First-principles data

Crystal & Space group & Functional & Remark & Formation energy per atom [eV atom⁻¹] \\
\hline
ScZr3Al2 & P-4m2 & HSE06 & doubtful: it includes the strain energy of another functional's geometry & -0.26 \\